1. IrCu (P4/mmm): PBE cell volume per atom 13.5 Å^3/atom